Calculated properties

* Na2AgAsS4 (I-4): PBEsol electron effective mass m* 0.33 mₑ
* K2BeSnSe4 (I-4): r2SCAN+rVV10 electron effective mass m* 0.48 mₑ
* α-trilithium borate, Be dopant on a B site: r2SCAN with HSE06 band edges (remark: further charges may be stable) acceptor ionization energy (0/−1) 2.47 eV, trap depth E_c − E_t (0/−1) 4.80 eV
* LiPbLuSe3 (C2/m): r2SCAN E_above_hull 50 meV/atom, E_coh per atom 4.16 eV atom⁻¹, density ρ 7.03 g cm⁻³, energy of formation including the spin-orbit interaction -1.404 eV atom⁻¹
* ordered Ta0.5Nb0.5Pt (C2/m): AM05 electronic density of states near the Fermi level (within about 0.4 eV) 0.789 states/eV per atom
* ZnSbF5 (Cc): r2SCAN shifted to the HSE06 gap refractive index at 589 nm in a direction 42° from the a axis 1.61, n (E ∥ b, λ = 589 nm) 1.66, refractive index at 18° from [001] at a wavelength of 589 nm 1.67
* rubidium niobate (P-1), n-type carriers: HSE06 with spin–orbit coupling (remark: The electrons are so heavy that they may hop rather than move in bands, which the calculation assumes) maximum PF/τ at room temperature 4.3 ×10¹⁰ W/(m K² s), maximum PF/τ at 600 K 7.0 ×10¹⁰ W/(m K² s), maximum PF/τ at 900 K 8.5 ×10¹⁰ W/(m K² s)
* PdPtIn2 (P4/mmm): r2SCAN EFG tensor eigenvalue V_zz for Pd 1.01 ×10²¹ V/m², η_Q(Pd) 0.00, absolute value of eQV_zz/h at the palladium nucleus 16.1 MHz, highest Pd NQR frequency 4.82 MHz, EFG tensor eigenvalue V_zz for In 2.13 ×10²¹ V/m², η_Q(In) 0.76
* MgCaZn3Te5 (Imm2): r2SCAN volume per atom 32 Å^3/atom
* Sr2FeTaO6(010) (P21/c), top layer 2 O, then Sr2FeTaO2: r2SCAN+U vertical relaxation of surface oxygen (negative towards the centre of the slab) -0.32 Å
* VPt6Pd (P4/mmm), neutral vacant Pt site (next to 8 Pt and 4 V), 32-atom cell: PBEsol electronic density of states near the Fermi level (within about 0.4 eV) 1.029 states/eV per atom
* Na2UF6(11-20) (P-3), top layer a half-occupied layer of F, then a half-occupied layer of F and F: r2SCAN+U vertical relaxation of surface fluorine (negative towards the centre of the slab) -0.09 Å
* Fe14O15 (P-1), at 600 K: r2SCAN+U intragrain lattice thermal conductivity along a for a grain size of 100 nm 2.6 W m-1 K-1, κ_L ∥ b (within one 100 nm grain) 2.7 W m-1 K-1, lattice thermal conductivity along the c axis within a single 100 nm grain 2.6 W m-1 K-1
* chalcopyrite silver aluminum disulfide (I-42d), +4.5% shear strain between [110] and [001]: PBEsol+D3(BJ) electron effective mass m* 0.22 mₑ
* Ca5Zn3(101) (I4/mcm), top layer a half-occupied layer of Ca, then Ca and Zn: r2SCAN vertical relaxation of surface calcium (negative towards the centre of the slab) -0.12 Å
* ordered Mg0.5Cd0.5Se0.75Te0.25 (C2): WC heat of formation -0.8 eV atom⁻¹
* LT-zirconium(IV) molybdate, neutral vacant Mo site, site 2a at 0 0.55 0.68, Mo-rich: r2SCAN change in net magnetic moment 0.0 Bohr magnetons
* I4/mmm In(101) on P63/mmc WS2(0001): r2SCAN+rVV10 (remark: this method failed a lab check: work of separation) work per unit area to separate the interface into two free surfaces 0.465 J/m2
* Ti3MoRu4 (Pmmm): HSE06 heat of formation -0.7 eV atom⁻¹
* Rh5Zn4Ga (P4/mmm): r2SCAN (1/ρ)(dρ/dT) at room temperature 0.36 % per K, specific electrical resistance at 77 K 0.81 μΩ-cm, ρ_wire (8 nm, 300 K, best of three axes) 15 μΩ-cm, electronic mean free path λ at room temperature weighted by contribution to the current 21 nm, Drude relaxation time at room temperature 26 fs, electronic part of the thermal conductivity at room temperature derived from the electrical resistivity via the W–F law 150 W m-1 K-1
* ordered CuIn0.5Ga0.5Te2 (I-4): r2SCAN with spin–orbit coupling (remark: The undoped crystal's own electrons and holes change the coefficient by 10 μV/K or more up to 10¹⁸ per cm³ at 600 K and up to 10¹⁹ at 900 K, and the second set's often at heavier doping and lower temperature too. Those values, of which some even have their sign reversed, hang on the gap, and on giving electrons and holes the same relaxation time. r2SCAN usually makes a gap too narrow. HSE06 gives these bands a gap of 1.00 eV) Seebeck coefficient S_a of the undoped material at room temperature -577 uV/K, Seebeck coefficient S_a of the undoped material at 600 K -285 uV/K, Seebeck coefficient S_a of the undoped material at 900 K -190 uV/K, undoped c-axis Seebeck coefficient at room temperature -541 uV/K, undoped c-axis Seebeck coefficient at 600 K -243 uV/K, undoped c-axis Seebeck coefficient at 900 K -120 uV/K
* K3InBi2 (Ibam): r2SCAN+rVV10 electron effective mass m* 0.11 mₑ
* RbAu(SO4)2 (P-1), hole-type charge carriers: HSE06 with spin–orbit coupling S (900 K, doping 1e+18 cm⁻³) 773 uV/K, S (900 K, doping 1e+19 cm⁻³) 575 uV/K, S (900 K, doping 1e+20 cm⁻³) 377 uV/K, S (900 K, doping 1e+21 cm⁻³) 182 uV/K
* Tb2Fe17N3 (R-3m): r2SCAN Tb 5d electron count per atom (filled states) 2.2, normalized first moment of the occupied Tb 5d projected density of states about E_F -2.71 eV, Fe 3d electron count per atom (filled states) 6.7, normalized first moment of the occupied Fe 3d projected density of states about E_F -2.69 eV, N 2p electron count per atom (filled states) 4.3, normalized first moment of the occupied N 2p projected density of states about E_F -5.54 eV
* PbCd2O4 (Pbam): r2SCAN Pb–O nearest-neighbor distance 2.15 Å, Cd–O nearest-neighbor distance 2.27 Å
* zinc blende cadmium(II) sulfide (F-43m), Cr at an interstitial site: HSE06 (remark: further charges may be stable) zero-phonon line (ZPL) for hole capture at q = +1 1.10 eV, Franck–Condon shift for hole capture at charge +1 0.54 eV, mean phonon energy of the q → q + 1 hole-capture transition with q = +1 30 meV, lower bound on the Huang–Rhys factor S for hole capture in charge state +1 17.8, classical hole capture barrier (q = +1) 0.15 eV, photoluminescence peak energy for radiative recombination of a valence-band hole with the defect in charge state +1 0.56 eV
* BaCaCu (Cmcm): r2SCAN logarithmic volume derivative of the magnetic moment 1.05
* hafnium triselenide (Cmcm): HSE06+D3 a-axis lattice constant 5.365 Å, b 19.33 Å, cell parameter along the c axis 3.710 Å, density ρ 7.172 g cm⁻³, average nearest-neighbor distance ⟨d_NN⟩ 2.520 Å, minimum first-shell distance around Hf 2.696 Å
* BaPtSb (P-6m2): r2SCAN+rVV10 Ba 5d projected DOS at the Fermi level (states/eV per Ba atom) 0.36, Pt 5d projected DOS at the Fermi level (states/eV per Pt atom) 0.53, Sb 5s projected DOS at the Fermi level (states/eV per Sb atom) 0.027, Sb 5p projected DOS at the Fermi level (states/eV per Sb atom) 0.78
* Ir(111) on litharge-type PbO(001): r2SCAN+rVV10 interface spacing 2.56 Å
* NaSrAlH6 (F-43m): HSE06 theoretical smallest valence-to-conduction band separation at the same k-point 3.62 eV, theoretical E_g^SOC 3.62 eV
* NaTaS2 (P63/mmc): r2SCAN volume per atom 18 Å^3/atom